{"compound": "ZrW3N4", "space_group": "Pm-3m", "system": "at the lattice parameters of ZrTi3N4", "method": "r2SCAN", "remark": "doubtful", "DOS near E_F (about ±0.2 eV) [states/eV per atom]": 0.522}